formula  space group  case  functional  remark  result
monoclinic Ga3 Sr2 Zn2  C2/m  -  DFT (r2SCAN)  -  Zn quadrupolar coupling constant CQ (absolute value) 13.1 MHz; highest zero-field quadrupole resonance frequency of the Zn nuclei 3.52 MHz
monoclinic Nb1 Ti1 Zn1  C2/m  -  DFT (r2SCAN)  -  plasma energy ħω_p 3.67 eV; RMS Fermi velocity 3.71 ×10⁵ m/s; resistivity–mean free path product (ρλ) 14.8 ×10⁻¹⁶ Ω m²; minimum unscreened plasma frequency 2.52 eV; plasma frequency along the direction where it is highest 4.96 eV; resistivity × MFP along the best axis 9.09 ×10⁻¹⁶ Ω m²
tetragonal Ag1 Ga8  I4/mmm  -  DFT (r2SCAN)  -  reflectance (λ = 450 nm) 90 %; reflectance (λ = 550 nm) 91 %; reflectance (λ = 633 nm) 90 %; reflectance (λ = 650 nm) 90 %
Pd3TaTeSe7  Pm  -1.2% uniaxial strain along [001]  rVV10  -  mean atomic volume 22.8 Å^3/atom
cubic Au1 Pt4 Se8  F-43m  -  DFT (r2SCAN)  -  plasma energy ħω_p 2.37 eV; RMS Fermi velocity 3.29 ×10⁵ m/s; resistivity–mean free path product (ρλ) 31.8 ×10⁻¹⁶ Ω m²
rhombohedral Mn2 S6 Sc1 Zr1  R3  -  DFT (r2SCAN)  -  plasma energy ħω_p 1.73 eV; RMS Fermi velocity 3.29 ×10⁵ m/s; resistivity–mean free path product (ρλ) 56.8 ×10⁻¹⁶ Ω m²; minimum unscreened plasma frequency 1.55 eV; plasma frequency along the direction where it is highest 2.03 eV; resistivity × MFP along the best axis 42.5 ×10⁻¹⁶ Ω m²
hexagonal Ba4 Br6 O1  P63mc  -  r2SCAN+rVV10 and r2SCAN  signs depend on the cell's orientation  piezoelectric strain coefficient d15 1.7 pC/N; piezoelectric strain coefficient d31 4.1 pC/N; piezoelectric strain coefficient d33 -11.2 pC/N
cubic cobalt triantimonide (CoSb3)  Im-3  -  r2SCAN+rVV10  -  elastic stiffness coefficient c33 208 GPa; elastic stiffness coefficient c44 58.0 GPa; elastic stiffness coefficient c66 58.0 GPa